DFT results

r2SCAN+rVV10 gives NaCl-type lithium iodide a unit cell volume (8 atoms) of 212.8 Å³.
r2SCAN gives ZrRh4Zn2Ge in P4/mmm a cell volume (Z = 1) of 114.7 Å³ and a volume per atom of 14.34 Å³.
PET-OMat-S (machine-learned potential) gives In2S in Cmcm a cell volume of 315.0 Å³ and a number of atoms in the cell of 12.
PET-MAD-S 1.6 (machine-learned potential) gives Ga5AlN5As in P3m1, #156 a volume of the conventional unit cell (Z = 1) of 153.0 Å³.
r2SCAN gives MoAl5 in P-62m, #189 a cell volume of 91.68 Å³ and a number of formula units Z of 1.
MACE-MPA-0+D3(BJ) (machine-learned potential) predicts that Rb2VF4 in I4/mmm, #139 has a unit-cell volume of 249.8 Å³, a number of formula units Z of 2 and a volume per atom of 17.84 Å³.
r2SCAN predicts that MoNiPt2 in I4/mmm has a unit cell volume of 112.3 Å³, a number of atoms in the cell of 8 and a volume per atom of 14.04 Å³.
r2SCAN+rVV10 gives CsPa2S5 in Immm, #71 a conventional cell volume of 415.0 Å³, a number of formula units Z of 2 and a volume per atom of 25.94 Å³.